[r2SCAN] YAlO2S (P4mm), at 600 K: lattice thermal conductivity within one 100 nm grain (a) = 9.0 W/(m K), lattice thermal conductivity within one 100 nm grain (b) = 9.0 W/(m K), lattice thermal conductivity within one 100 nm grain (c) = 4.3 W/(m K)
[r2SCAN] Sc2Se2S (Immm), at 300 K: lattice thermal conductivity within one 100 nm grain (a) = 7.3 W/(m K), lattice thermal conductivity within one 100 nm grain (b) = 6.9 W/(m K), lattice thermal conductivity within one 100 nm grain (c) = 2.6 W/(m K)
[r2SCAN+rVV10] Be1 Cd4 Te5 (I-4), at 300 kelvin: lattice thermal conductivity within one 100 nm grain (a) = 1.6 W/(m K), lattice thermal conductivity within one 100 nm grain (b) = 1.6 W/(m K), lattice thermal conductivity within one 100 nm grain (c) = 1.4 W/(m K)
[r2SCAN] Cs2 Ni3 S4 (Fmmm), at 300 kelvin: lattice thermal conductivity within one 100 nm grain (a) = 3.6 W/(m K), lattice thermal conductivity within one 100 nm grain (b) = 3.2 W/(m K), lattice thermal conductivity within one 100 nm grain (c) = 0.35 W/(m K)
[r2SCAN] AlSiO3(OH) phase Egg, at 300 kelvin: lattice thermal conductivity within one 100 nm grain (a) = 9.2 W/(m K), lattice thermal conductivity within one 100 nm grain (b) = 8.8 W/(m K), lattice thermal conductivity within one 100 nm grain (c) = 14 W/(m K)
[r2SCAN] Ca5 O13 V3 (P63/m), at 300 kelvin: lattice thermal conductivity within one 100 nm grain (a) = 1.2 W/(m K), lattice thermal conductivity within one 100 nm grain (b) = 1.2 W/(m K), lattice thermal conductivity within one 100 nm grain (c) = 1.5 W/(m K)
[r2SCAN] Ce4 N2 Se3 (C2/c), at 300 kelvin: lattice thermal conductivity within one 100 nm grain (a) = 1.5 W/(m K), lattice thermal conductivity within one 100 nm grain (b) = 1.8 W/(m K), lattice thermal conductivity within one 100 nm grain (c) = 1.6 W/(m K)
[r2SCAN+rVV10] Na1 Rb3 S6 Th2 (C2/m), at 600 kelvin: lattice thermal conductivity within one 100 nm grain (a) = 0.78 W/(m K), lattice thermal conductivity within one 100 nm grain (b) = 0.70 W/(m K), lattice thermal conductivity within one 100 nm grain (c) = 0.71 W/(m K)
[r2SCAN] Mg1 O1 (P63/mmc), at 600 kelvin: lattice thermal conductivity within one 100 nm grain (a) = 11 W/(m K), lattice thermal conductivity within one 100 nm grain (b) = 11 W/(m K), lattice thermal conductivity within one 100 nm grain (c) = 6.9 W/(m K)
[r2SCAN] Ba1 Ge1 O6 Pt1 (P312), at 600 kelvin: lattice thermal conductivity within one 100 nm grain (a) = 2.4 W/(m K), lattice thermal conductivity within one 100 nm grain (b) = 2.4 W/(m K), lattice thermal conductivity within one 100 nm grain (c) = 1.2 W/(m K)
[r2SCAN+rVV10] Se1 Te1 W1 (P-6m2), at 300 kelvin: lattice thermal conductivity within one 100 nm grain (a) = 16 W/(m K), lattice thermal conductivity within one 100 nm grain (b) = 16 W/(m K), lattice thermal conductivity within one 100 nm grain (c) = 0.41 W/(m K)
[r2SCAN+rVV10] Ba2SnSb2 (Cmc21), at 300 K: lattice thermal conductivity within one 100 nm grain (a) = 1.3 W/(m K), lattice thermal conductivity within one 100 nm grain (b) = 0.61 W/(m K), lattice thermal conductivity within one 100 nm grain (c) = 0.67 W/(m K)
[r2SCAN+rVV10] Cr1 O6 Pd2 (P-1), at 300 kelvin: lattice thermal conductivity within one 100 nm grain (a) = 22 W/(m K), lattice thermal conductivity within one 100 nm grain (b) = 7.4 W/(m K), lattice thermal conductivity within one 100 nm grain (c) = 10 W/(m K)
[r2SCAN] Bi7 F11 O5 (C2), at 300 kelvin: lattice thermal conductivity within one 100 nm grain (a) = 1.0 W/(m K), lattice thermal conductivity within one 100 nm grain (b) = 0.86 W/(m K), lattice thermal conductivity within one 100 nm grain (c) = 1.4 W/(m K)
[r2SCAN] RbNaO (P4/nmm), at 300 K: lattice thermal conductivity within one 100 nm grain (a) = 2.2 W/(m K), lattice thermal conductivity within one 100 nm grain (b) = 2.2 W/(m K), lattice thermal conductivity within one 100 nm grain (c) = 0.93 W/(m K)
[r2SCAN] Cr5 Ni1 S8 (P2/m), at 600 kelvin (remark: metallic, and in good metals electrons carry most of the heat; the lattice part leaves out scattering by electrons, so may be too high): lattice thermal conductivity within one 100 nm grain (a) = 2.0 W/(m K), lattice thermal conductivity within one 100 nm grain (b) = 2.8 W/(m K), lattice thermal conductivity within one 100 nm grain (c) = 1.4 W/(m K)
[r2SCAN] VRhAs (Pnma), at 300 K: lattice thermal conductivity within one 100 nm grain (a) = 4.8 W/(m K), lattice thermal conductivity within one 100 nm grain (b) = 5.7 W/(m K), lattice thermal conductivity within one 100 nm grain (c) = 5.0 W/(m K)
[r2SCAN+U] Ni6 O7 (P-1), at 300 kelvin: lattice thermal conductivity within one 100 nm grain (a) = 6.7 W/(m K), lattice thermal conductivity within one 100 nm grain (b) = 6.4 W/(m K), lattice thermal conductivity within one 100 nm grain (c) = 5.5 W/(m K)
[r2SCAN] ν-DyBO3 (P-1), at 600 kelvin: lattice thermal conductivity within one 100 nm grain (a) = 1.8 W/(m K), lattice thermal conductivity within one 100 nm grain (b) = 1.7 W/(m K), lattice thermal conductivity within one 100 nm grain (c) = 1.8 W/(m K)
[r2SCAN+U] Fe1 O24 P6 Ti4 (P-1), at 600 kelvin: lattice thermal conductivity within one 100 nm grain (a) = 1.6 W/(m K), lattice thermal conductivity within one 100 nm grain (b) = 1.5 W/(m K), lattice thermal conductivity within one 100 nm grain (c) = 1.5 W/(m K)
[r2SCAN] Se4 Si1 Zn2 (I-42m), at 300 kelvin: lattice thermal conductivity within one 100 nm grain (a) = 3.1 W/(m K), lattice thermal conductivity within one 100 nm grain (b) = 3.1 W/(m K), lattice thermal conductivity within one 100 nm grain (c) = 5.0 W/(m K)
[r2SCAN] O4 Ru1 Zn1 (P2/c), at 600 kelvin: lattice thermal conductivity within one 100 nm grain (a) = 2.1 W/(m K), lattice thermal conductivity within one 100 nm grain (b) = 1.6 W/(m K), lattice thermal conductivity within one 100 nm grain (c) = 3.4 W/(m K)
[r2SCAN] Ca1 Mn1 Se2 (R-3m), at 600 kelvin: lattice thermal conductivity within one 100 nm grain (a) = 1.1 W/(m K), lattice thermal conductivity within one 100 nm grain (b) = 1.1 W/(m K), lattice thermal conductivity within one 100 nm grain (c) = 1.3 W/(m K)
[r2SCAN+rVV10] NaTbSe2 (R-3m), at 300 K: lattice thermal conductivity within one 100 nm grain (a) = 3.9 W/(m K), lattice thermal conductivity within one 100 nm grain (b) = 3.9 W/(m K), lattice thermal conductivity within one 100 nm grain (c) = 1.2 W/(m K)